DFT results

## barium scandium gallium sulfide (Ba2ScGaS5) in Cmc2_1
r²SCAN+rVV10 and r²SCAN results
elastic constant (C11): 108 GPa
elastic constant (C12): 29.2 GPa
elastic constant (C13): 35.2 GPa
elastic constant (C22): 66.0 GPa
elastic constant (C23): 39.6 GPa
elastic constant (C33): 71.0 GPa

## scandium gold silicide (ScAu4Si2) in Cmmm
r2SCAN meta-GGA results
elastic constant (C11): 152 GPa
elastic constant (C12): 126 GPa
elastic constant (C13): 91.2 GPa
elastic constant (C22): 178 GPa
elastic constant (C23): 127 GPa
elastic constant (C33): 159 GPa

## ordered Sn0.5Ge0.5Te in Pm
r²SCAN+rVV10 results
elastic constant (C44): 13.2 GPa
elastic constant (C55): 12.4 GPa
elastic constant (C66): 48.1 GPa
elastic constant (C15): 4.7 GPa
elastic constant (C25): 4.2 GPa
elastic constant (C35): 5.2 GPa

## CaP3 in P-1
r2SCAN meta-GGA results
elastic constant (C45): -8.6 GPa
elastic constant (C46): 10.2 GPa
elastic constant (C56): 6.2 GPa

## Nb3Mo13 in Pm-3m
r2SCAN meta-GGA results
elastic constant (C11): 468 GPa
elastic constant (C12): 151 GPa
elastic constant (C44): 92.3 GPa

## calcium iron iridium phosphide (CaFeIrP2) in I-4m2
r2SCAN meta-GGA results
elastic constant (C11): 225 GPa
elastic constant (C12): 49.3 GPa
elastic constant (C13): 47.4 GPa
elastic constant (C33): 88.4 GPa
elastic constant (C44): 71.5 GPa
elastic constant (C66): 28.2 GPa

## Fe5Co2 intermetallic in R-3m
r2SCAN meta-GGA results
elastic constant (C11): 372 GPa
elastic constant (C12): 125 GPa
elastic constant (C13): 108 GPa
elastic constant (C33): 342 GPa
elastic constant (C44): 99.1 GPa
elastic constant (C14): 33.5 GPa

## CuO4S in P2_1/m
r²SCAN+rVV10 results
elastic constant (C11): 88.8 GPa
elastic constant (C12): 24.5 GPa
elastic constant (C13): 7.9 GPa
elastic constant (C22): 58.8 GPa
elastic constant (C23): 11.8 GPa
elastic constant (C33): 37.3 GPa